Calculated properties

With r²SCAN+rVV10, we obtain for PdAsSe₄ in P2/m, monoclinic an elastic tensor component C44 of 10.4 GPa, an elastic tensor component C55 of 12.6 GPa, an elastic tensor component C66 of 40.3 GPa, an elastic tensor component C15 of 2.4 GPa, an elastic tensor component C25 of -3.5 GPa and an elastic tensor component C35 of 0.4 GPa.

Calculations on MgScInTe₃ in Cmcm, orthorhombic with r²SCAN+rVV10 yield an elastic tensor component C44 of 1.1 GPa, an elastic tensor component C55 of 24.6 GPa and an elastic tensor component C66 of 24.7 GPa.

With r2SCAN, we obtain for Y₂TiIr₄Si₃ in P4̄m2, tetragonal an elastic tensor component C11 of 263 GPa, an elastic tensor component C12 of 155 GPa, an elastic tensor component C13 of 142 GPa, an elastic tensor component C33 of 268 GPa, an elastic tensor component C44 of 59.0 GPa and an elastic tensor component C66 of 104 GPa.

Calculations on CaIr₂O₆ in P3̄1m, trigonal with r2SCAN yield an elastic tensor component C11 of 238 GPa, an elastic tensor component C12 of 131 GPa, an elastic tensor component C13 of 73.6 GPa, an elastic tensor component C33 of 103 GPa, an elastic tensor component C44 of 48.3 GPa and an elastic tensor component C15 of 8.5 GPa.